[r2SCAN] Ba5Hf3Sb2O15 (Cmcm): volume of the conventional unit cell = 1497 Å³, number of atoms in the cell = 100
[r2SCAN+rVV10] trigonal MgBe2N2 (P-3m1, trigonal): volume of the conventional unit cell (5 atoms) = 37.70 Å³
[r2SCAN] TiTa2W3 (P4/mmm): volume of the conventional unit cell = 99.12 Å³, number of formula units Z = 1, volume per atom = 16.52 Å³
[PBEsol] cubic Ni2AuSn (Fm-3m, cubic): volume of the conventional unit cell = 227.5 Å³, number of formula units Z = 4
[PBEsol] monoclinic Ge3Si5 (Cm, monoclinic): volume of the conventional unit cell = 335.5 Å³, number of formula units Z = 2, volume per atom = 20.97 Å³
[PET-OMat-S (machine-learned potential)] Al2SSe2 (Imm2): volume of the conventional unit cell = 252.1 Å³, number of atoms in the cell = 10
[PBEsol] tetragonal MgIr2O6 (P42/mnm, tetragonal): volume of the conventional unit cell (18 atoms) = 189.0 Å³
[PET-OMat-S (machine-learned potential)] trigonal Ti2CN (P3m1, trigonal): volume of the conventional unit cell (Z = 3) = 118.9 Å³, volume per atom = 9.910 Å³
[PET-MAD-S 1.6 (machine-learned potential)] orthorhombic Ta2MoSi6 (C222, orthorhombic): volume of the conventional unit cell (Z = 2) = 249.7 Å³, volume per atom = 13.87 Å³
[PBEsol] tetragonal Sc2FeAl4Ge2 (I4/mmm, tetragonal): volume of the conventional unit cell (18 atoms) = 300.2 Å³, volume per atom = 16.68 Å³
[r2SCAN] tetragonal La2Pd2O5 (P42/m, tetragonal): volume of the conventional unit cell (18 atoms) = 253.3 Å³
[r2SCAN+D3(BJ)-ATM] stannite-type copper zinc tin sulphide: volume of the conventional unit cell (Z = 2) = 313.2 Å³, volume per atom = 19.57 Å³